When amorphous Hf55Sc25Al20 oxynitride with 50% N is calculated with r2SCAN+rVV10 (remark: a learned potential made the glass), the average Born effective charge of Al is 2.89 e, the average Born effective charge of Hf is 4.64 e, the average Born effective charge of N is -3.11 e, the average Born effective charge of O is -2.59 e and the average Born effective charge of Sc is 3.67 e.

We ran r2SCAN+rVV10 on Si₀.₅₅Li₀.₃₃Y₀.₁₂O₁.₄₅ glass (remark: a learned potential made the glass) and found that its average Born effective charge of Li is 1.06 e, its average Born effective charge of O is -1.73 e, its average Born effective charge of Si is 3.14 e and its average Born effective charge of Y is 3.54 e.

We ran r2SCAN+rVV10 on Se₀.₆₁Ge₀.₂₅Sb₀.₀₉Te₀.₀₅ glass (remark: a learned potential made the glass) and found that its average Born effective charge of Ge is 2.42 e, its average Born effective charge of Sb is 2.65 e, its average Born effective charge of Se is -1.35 e and its average Born effective charge of Te is -0.22 e.

We ran r2SCAN+rVV10 on silicon aluminum oxynitride glass (Si₀.₇₃Al₀.₂₇O₀.₅₂₅N₀.₈₉₃) (remark: a learned potential made the glass) and found that its average Born effective charge of Al is 2.85 e, its average Born effective charge of N is -2.32 e, its average Born effective charge of O is -1.96 e and its average Born effective charge of Si is 3.21 e.

We ran r2SCAN+rVV10 on amorphous Si71Al29 oxide (remark: a learned potential made the glass) and found that its average Born effective charge of Al is 2.68 e, its average Born effective charge of O is -1.63 e and its average Born effective charge of Si is 3.18 e.

When aluminum silicon oxynitride glass (Al₀.₇₆Si₀.₂₄O₀.₈₆₁N₀.₅₀₆) is calculated with r2SCAN+rVV10 (remark: a learned potential made the glass), the average Born effective charge of Al is 2.75 e, the average Born effective charge of N is -2.26 e, the average Born effective charge of O is -1.95 e and the average Born effective charge of Si is 3.10 e.

When silicon boron oxynitride glass (Si₀.₆₇B₀.₃₃O₀.₉₅₆N₀.₅₈₆) is calculated with r2SCAN+rVV10 (remark: a learned potential made the glass), the average Born effective charge of B is 2.13 e, the average Born effective charge of N is -2.06 e, the average Born effective charge of O is -1.75 e and the average Born effective charge of Si is 3.25 e.

When amorphous Si63Y25Al12 oxide is calculated with r2SCAN+rVV10 (remark: a learned potential made the glass), the average Born effective charge of Al is 2.73 e, the average Born effective charge of O is -1.79 e, the average Born effective charge of Si is 3.22 e and the average Born effective charge of Y is 3.58 e.